DFT-r2SCAN gives NpP in Pm-3m a density of states within about 0.2 eV of the Fermi level of 1.019 states/eV per atom, a mean Fermi velocity of 3.369 10⁵ m/s, a spin polarisation near the Fermi level of 89.78 % and a largest spin moment on one atom of 3.654 μB. Experiment gives NpP (NaCl type, Fm-3m) an ordered moment of 2.3 μB (for Np, larger of two moments in 3+3- structure).
optB86b-vdW gives LaScSi (lanthanum scandium silicide) in P4/nmm a density of states within about 0.2 eV of the Fermi level of 1.499 states/eV per atom.